Computed values

Calculations on PbGeBr4 (C2/m) with WC (remark: doubtful) yield a volume of the conventional unit cell (Z = 2) of 352.7 Å³ and a volume per atom of 29.39 Å³. Calculations on SiGeO<sub>4</sub> (#18) with DFT (PBEsol) yield a unit-cell volume (12 atoms) of 101.4 Å³. With r²SCAN+SOC, we obtain for PdTi<sub>6</sub>As<sub>2</sub> (#189) a cell volume of 145.9 Å³ and a number of formula units Z of 1. Calculations on Sc2Pd2Sn (R-3m) with r2SCAN meta-GGA yield a cell volume (hexagonal axes) of 274.6 Å³ and a number of formula units Z of 3. Calculations on Sn<sub>4</sub>Cu<sub>4</sub>Ho<sub>3</sub> (#12) with r2SCAN meta-GGA yield a cell volume of 445.5 Å³, a number of atoms in the cell of 22 and a volume per atom of 20.25 Å³. With DFT (PBE), we obtain for Ni<sub>6</sub>Ca<sub>3</sub>B<sub>2</sub> (#166) a conventional cell volume (hexagonal axes) of 503.6 Å³, a number of atoms in the cell of 33 and a volume per atom of 15.26 Å³. Calculations on Pb<sub>6</sub>SSe<sub>2</sub>Te<sub>3</sub> (#5) with PET-OMAD-S (machine-learned potential) yield a unit cell volume of 730.8 Å³, a number of formula units Z of 2 and a volume per atom of 30.45 Å³. With HSE06 hybrid DFT, we obtain for scheelite-type TcAgO<sub>4</sub> (#88) a volume of the unit cell of 350.6 Å³, a number of atoms in the cell of 24 and a volume per atom of 14.61 Å³. With AM05, we obtain for ZnO (F-43m) a unit cell volume (Z = 4) of 95.26 Å³. Calculations on Mo<sub>4</sub>Ru<sub>2</sub>Nb<sub>3</sub> (#164) with r2SCAN meta-GGA yield a conventional cell volume (Z = 1) of 142.7 Å³ and a volume per atom of 15.86 Å³. Calculations on RhGa2In (I-4m2) with MACE-MPA-0 (machine-learned potential) yield a conventional cell volume (Z = 2) of 135.9 Å³. Calculations on Fe2SmB2 (Fddd, #70) with DFT (PBEsol) yield a volume of the conventional unit cell of 487.2 Å³, a number of atoms in the cell of 40 and a volume per atom of 12.18 Å³. Calculations on ErOCl (#129) with SevenNet-l3i5 (machine-learned potential) yield a conventional cell volume of 99.64 Å³ and a number of formula units Z of 2. With MACE-MPA-0 (machine-learned potential), we obtain for BiAlS3 (R3c) a unit cell volume (hexagonal axes, 30 atoms) of 655.5 Å³. Calculations on Pt<sub>3</sub>Mo (#194) with MACE-MPA-0 (machine-learned potential) yield a unit cell volume (8 atoms) of 122.0 Å³ and a volume per atom of 15.25 Å³. With DFT (PBEsol), we obtain for CdYRbN<sub>2</sub> (#6) a unit cell volume of 238.5 Å³, a number of atoms in the cell of 10 and a volume per atom of 23.85 Å³. Calculations on PbSrP (#187) with DFT (PBE) yield a volume of the unit cell of 89.92 Å³ and a number of formula units Z of 1. Calculations on Mg<sub>14</sub>CuCaO<sub>16</sub> (#47) with r2SCAN meta-GGA yield a cell volume V of 308.2 Å³ and a number of atoms in the cell of 32. With r2SCAN meta-GGA, we obtain for AlSc<sub>3</sub>Zn<sub>2</sub>O<sub>8</sub> (#166) a cell volume (hexagonal axes, Z = 3) of 475.8 Å³. With r2SCAN meta-GGA, we obtain for PbTl<sub>2</sub>HgCl<sub>4</sub> (#12) a unit cell volume (Z = 2) of 497.7 Å³. Calculations on TiZrSrBaO<sub>6</sub> (#216) with SevenNet-0 (machine-learned potential) yield a cell volume V of 553.4 Å³ and a number of formula units Z of 4. Calculations on Zr<sub>4</sub>PSe<sub>5</sub> (#12) with PET-OMat-S (machine-learned potential) yield a unit-cell volume of 466.4 Å³ and a number of atoms in the cell of 20. Calculations on Cu3Au-type PtNi<sub>3</sub> with SevenNet-l3i5 (machine-learned potential) yield a volume of the unit cell (4 atoms) of 48.60 Å³. Calculations on MgTe (F-43m) with r2SCAN meta-GGA yield a unit cell volume of 270.3 Å³ and a number of atoms in the cell of 8. With r²SCAN+rVV10, we obtain for Ti<sub>2</sub>Te<sub>3</sub> (#148) a conventional cell volume (hexagonal axes) of 753.9 Å³ and a number of atoms in the cell of 30. Calculations on Nb<sub>2</sub>ScTbO<sub>8</sub> (#5) with DFT (PBEsol) yield a cell volume V of 276.2 Å³ and a number of formula units Z of 2. With r²SCANh, we obtain for Ta<sub>15</sub>Sr<sub>8</sub>AsO<sub>48</sub> (#1) a cell volume of 933.1 Å³ and a number of formula units Z of 1. Calculations on Ga<sub>6</sub>In<sub>3</sub>AlP<sub>10</sub> (#1) with r2SCAN meta-GGA yield a conventional cell volume of 436.6 Å³, a number of formula units Z of 1 and a volume per atom of 21.83 Å³. Calculations on Mo<sub>5</sub>Ge<sub>3</sub> (#140) with r2SCAN meta-GGA yield a cell volume V (32 atoms) of 481.0 Å³ and a volume per atom of 15.03 Å³. With DFT (PBE), we obtain for GaPb (#119) a cell volume of 105.7 Å³ and a number of atoms in the cell of 4. With PET-OMAD-S (machine-learned potential), we obtain for In6PSb5 (P-3m1) a unit cell volume (Z = 1) of 313.9 Å³ and a volume per atom of 26.16 Å³. With r2SCAN meta-GGA, we obtain for CrScNa<sub>2</sub>O<sub>4</sub> (#10) a unit-cell volume (Z = 1) of 87.17 Å³.